{"compound": "Li₂SnF₆ (lithium tin fluoride)", "space_group": "P4₂/mnm", "system": "p-type conduction", "method": "HSE06 + SOC", "maximum power factor per unit relaxation time (PF/τ) at room temperature [×10¹⁰ W/(m K² s)]": 6.0, "maximum power factor per unit relaxation time (PF/τ) at 600 K [×10¹⁰ W/(m K² s)]": 13, "maximum power factor per unit relaxation time (PF/τ) at 900 K [×10¹⁰ W/(m K² s)]": 16}
{"compound": "Ga₃CuAs₂Te₂", "space_group": "P-4m2", "system": "conduction-band electrons", "method": "r2SCAN + SOC", "remark": "The undoped crystal's own electrons and holes change the coefficient by 10 μV/K or more up to 10¹⁸ per cm³ at 600 K and up to 10¹⁹ at 900 K, and the second set's often at heavier doping and lower temperature too. Those values hang on the gap, and on giving electrons and holes the same relaxation time. r2SCAN usually makes a gap too narrow. HSE06 gives these bands a gap of 0.80 eV", "maximum power factor per unit relaxation time (PF/τ) at room temperature [×10¹⁰ W/(m K² s)]": 6.8, "maximum power factor per unit relaxation time (PF/τ) at 600 K [×10¹⁰ W/(m K² s)]": 23, "maximum power factor per unit relaxation time (PF/τ) at 900 K [×10¹⁰ W/(m K² s)]": 48}
{"compound": "V₂O₅ (vanadium oxide)", "space_group": "P2₁/c", "system": "p-type conduction", "method": "HSE06 + SOC", "remark": "The holes are so heavy that they may hop rather than move in bands, which the calculation assumes", "maximum power factor per unit relaxation time (PF/τ) at room temperature [×10¹⁰ W/(m K² s)]": 17, "maximum power factor per unit relaxation time (PF/τ) at 600 K [×10¹⁰ W/(m K² s)]": 22, "maximum power factor per unit relaxation time (PF/τ) at 900 K [×10¹⁰ W/(m K² s)]": 22}
{"compound": "intermetallic Sr₂Sn", "space_group": "Pnma", "system": "conduction-band electrons", "method": "r2SCAN + SOC", "remark": "The undoped crystal's own electrons and holes change the coefficient by 10 μV/K or more up to 10¹⁸ per cm³ at 600 K and up to 10¹⁹ at 900 K, and the second set's often at heavier doping and lower temperature too. Those values hang on the gap, and on giving electrons and holes the same relaxation time. r2SCAN usually makes a gap too narrow. HSE06 gives these bands a gap of 0.57 eV", "maximum power factor per unit relaxation time (PF/τ) at room temperature [×10¹⁰ W/(m K² s)]": 8.2, "maximum power factor per unit relaxation time (PF/τ) at 600 K [×10¹⁰ W/(m K² s)]": 23, "maximum power factor per unit relaxation time (PF/τ) at 900 K [×10¹⁰ W/(m K² s)]": 40}
{"compound": "SrSn₄Te₅ (strontium tin telluride)", "space_group": "Immm", "system": "p-type conduction", "method": "r2SCAN + SOC", "remark": "The undoped crystal's own electrons and holes change the coefficient by 10 μV/K or more up to 10¹⁸ per cm³ at 600 K and up to 10¹⁹ at 900 K, and the second set's often at heavier doping and lower temperature too. Those values hang on the gap, and on giving electrons and holes the same relaxation time. r2SCAN usually makes a gap too narrow. HSE06 gives these bands a gap of 0.48 eV", "maximum power factor per unit relaxation time (PF/τ) at room temperature [×10¹⁰ W/(m K² s)]": 14, "maximum power factor per unit relaxation time (PF/τ) at 600 K [×10¹⁰ W/(m K² s)]": 39, "maximum power factor per unit relaxation time (PF/τ) at 900 K [×10¹⁰ W/(m K² s)]": 63}
{"compound": "Ga₃Sr₃Ge₂SbO₁₄", "space_group": "P321", "system": "p-type conduction", "method": "HSE06 + SOC", "remark": "The holes are so heavy that they may hop rather than move in bands, which the calculation assumes", "maximum power factor per unit relaxation time (PF/τ) at room temperature [×10¹⁰ W/(m K² s)]": 12, "maximum power factor per unit relaxation time (PF/τ) at 600 K [×10¹⁰ W/(m K² s)]": 14, "maximum power factor per unit relaxation time (PF/τ) at 900 K [×10¹⁰ W/(m K² s)]": 13}
{"compound": "AlSiP", "space_group": "P3m1", "system": "p-type conduction", "method": "HSE06 + SOC", "maximum power factor per unit relaxation time (PF/τ) at room temperature [×10¹⁰ W/(m K² s)]": 11, "maximum power factor per unit relaxation time (PF/τ) at 600 K [×10¹⁰ W/(m K² s)]": 29, "maximum power factor per unit relaxation time (PF/τ) at 900 K [×10¹⁰ W/(m K² s)]": 53}
{"compound": "PtSi3As2", "space_group": "P1", "system": "holes", "method": "r2SCAN + SOC", "remark": "The undoped crystal's own electrons and holes change the coefficient by 10 μV/K or more up to 10¹⁸ per cm³ at 600 K and up to 10¹⁹ at 900 K, and the second set's often at heavier doping and lower temperature too. Those values, of which some even have their sign reversed, hang on the gap, and on giving electrons and holes the same relaxation time. r2SCAN usually makes a gap too narrow. HSE06 gives these bands a gap of 0.76 eV", "maximum power factor per unit relaxation time (PF/τ) at room temperature [×10¹⁰ W/(m K² s)]": 14, "maximum power factor per unit relaxation time (PF/τ) at 600 K [×10¹⁰ W/(m K² s)]": 35, "maximum power factor per unit relaxation time (PF/τ) at 900 K [×10¹⁰ W/(m K² s)]": 53}
{"compound": "SrAu2SnSe4", "space_group": "I222", "system": "electrons", "method": "r2SCAN + SOC", "remark": "The undoped crystal's own electrons and holes change the coefficient by 10 μV/K or more up to 10¹⁸ per cm³ at 900 K, and the second set's often at heavier doping and lower temperature too. Those values hang on the gap, and on giving electrons and holes the same relaxation time. r2SCAN usually makes a gap too narrow. HSE06 gives these bands a gap of 1.28 eV", "maximum power factor per unit relaxation time (PF/τ) at room temperature [×10¹⁰ W/(m K² s)]": 12, "maximum power factor per unit relaxation time (PF/τ) at 600 K [×10¹⁰ W/(m K² s)]": 23, "maximum power factor per unit relaxation time (PF/τ) at 900 K [×10¹⁰ W/(m K² s)]": 27}
{"compound": "AuAsO₄", "space_group": "C2/c", "system": "conduction-band electrons", "method": "r2SCAN + SOC", "maximum power factor per unit relaxation time (PF/τ) at room temperature [×10¹⁰ W/(m K² s)]": 13, "maximum power factor per unit relaxation time (PF/τ) at 600 K [×10¹⁰ W/(m K² s)]": 18, "maximum power factor per unit relaxation time (PF/τ) at 900 K [×10¹⁰ W/(m K² s)]": 18}
{"compound": "CuAuS4", "space_group": "P2/c", "system": "holes", "method": "r2SCAN + SOC", "remark": "The undoped crystal's own electrons and holes change the coefficient by 10 μV/K or more up to 10¹⁸ per cm³ at 300 K, up to 10¹⁹ at 600 K and up to 10²⁰ at 900 K, and the second set's often at heavier doping and lower temperature too. Those values, of which some even have their sign reversed, hang on the gap, and on giving electrons and holes the same relaxation time. r2SCAN usually makes a gap too narrow. HSE06 gives these bands a gap of 0.71 eV", "maximum power factor per unit relaxation time (PF/τ) at room temperature [×10¹⁰ W/(m K² s)]": 8.1, "maximum power factor per unit relaxation time (PF/τ) at 600 K [×10¹⁰ W/(m K² s)]": 29, "maximum power factor per unit relaxation time (PF/τ) at 900 K [×10¹⁰ W/(m K² s)]": 49}
{"compound": "CdCl2", "space_group": "R-3m", "system": "electrons", "method": "r2SCAN + SOC", "maximum power factor per unit relaxation time (PF/τ) at room temperature [×10¹⁰ W/(m K² s)]": 2.5, "maximum power factor per unit relaxation time (PF/τ) at 600 K [×10¹⁰ W/(m K² s)]": 7.0, "maximum power factor per unit relaxation time (PF/τ) at 900 K [×10¹⁰ W/(m K² s)]": 12}